| crystal | method | E_vac(with sheet) − E_vac(without sheet) [eV] |
|---|---|---|
| phosphorene monolayer/Zn (10-10) interface | r2SCAN+rVV10 | 0.0716 |
| monolayer GaSe on Cd(10-10) | r2SCAN+rVV10 | -0.094 |